First-principles data

AlInAs2(100) [zincblende (110)] deposited on Na4OI2(001) by r2SCAN+rVV10 -> W_sep 0.19 J m-2, minimum atom–atom distance between film and substrate 3.34 Å, interfacial dipole 0.42 eV
La2SiO5 (space group C2/c), at 600 K by DFT (r2SCAN) -> phonon frequency below which 50% of the heat is carried 52 cm⁻¹, phonon frequency below which 90% of the heat is carried 383 cm⁻¹
orthorhombic O4SeSr (space group Cmce) by DFT (r2SCAN) -> distance between the nearest selenium and oxygen atoms 1.64 Å, distance between the nearest strontium and oxygen atoms 2.52 Å
ScRh3(110) deposited on BiFeO3(11-20) by r2SCAN+rVV10 -> minimum atom–atom distance between film and substrate 2.02 Å, interfacial dipole -1.42 eV
monoclinic Br8Fe2In (space group Cm) by r2SCAN+U+rVV10 -> electron density-of-states effective mass 11 m₀, CB effective density of states at 300 K 9e+20 per cm³, CB1–CB2 separation within the CBM spin channel 0.01 eV, hole effective mass m_h* 12 m₀, m_dh* 7.4 m₀, hole effective density of states (Nv) at 300 K 5.1e+20 per cm³
CaTiO3 (space group R-3) by hybrid DFT (HSE06) -> calculated E_gap 5.42 eV; vs measured: CaTiO3 (perovskite, Pnma): band gap = 3.5 eV (approximate)
tetragonal GaPd8 (space group I4/mmm) by PBEsol+DMFT -> calculated E_gap 0.00 eV
(120)-oriented orthorhombic CdGeN2 surface (space group Pmc2_1) by DFT (r2SCAN) -> surface energy σ 1.33 J m-2
orthorhombic Fe5Ir (space group Cmmm) by DFT (r2SCAN) -> formation energy per atom -0.11 eV/atom
tetragonal BaGe2Pd2 (space group I4/mmm) by DFT (r2SCAN) -> free-carrier plasma frequency 4.83 eV, RMS Fermi velocity 5.88 ×10⁵ m/s, resistivity–mean free path product (ρλ) 13.3 ×10⁻¹⁶ Ω m², ω_p,min 3.85 eV, largest principal value of ω_p 5.25 eV, ρλ product along the best axis 10.7 ×10⁻¹⁶ Ω m²
ZrSn2S4Se2 (space group P3m1), +1.5% uniaxial strain along [11-20] by MACE-MPA-0+D3(BJ) (machine-learned potential) -> lowest zone-center optical phonon frequency (negative if imaginary) 22.07 cm⁻¹
Br6CeCs2Li elpasolite by r2SCAN+U -> ⟨q_Bader⟩(Cs) 0.88 e, ⟨q_Bader⟩(Li) 0.92 e, ⟨q_Bader⟩(Ce) 1.97 e, ⟨q_Bader⟩(Br) -0.77 e
ThRu2Ge2 (space group I4/mmm) by DFT (r2SCAN) -> real part ε_1 of the complex permittivity for 633 nm light 10, optical dielectric constant (imaginary part, 633 nm) 17
rhombohedral Mg2PaS6Sc (space group R3) by DFT (r2SCAN) -> principal EFG component V_zz at the Sc site 0.097 ×10²¹ V/m², Sc-site field-gradient asymmetry parameter 0.00, Sc quadrupolar coupling constant C_Q (absolute value) 0.514 MHz, highest nuclear quadrupole resonance frequency of scandium 0.110 MHz, principal EFG component V_zz at the Pa site -3.84 ×10²¹ V/m², Pa-site field-gradient asymmetry parameter 0.00
tetragonal AcClO (space group P4/nmm), CB electrons by r2SCAN + SOC -> S (600 K, doping 1e+18 cm⁻³) -504 uV/K, S (600 K, doping 1e+19 cm⁻³) -308 uV/K, S (600 K, doping 1e+20 cm⁻³) -131 uV/K
tetragonal Mo8W (space group I4/mmm), (100)-plane biaxial strain: +3.6% by EAM (force field) -> average volume per atom 16.4 Å3/atom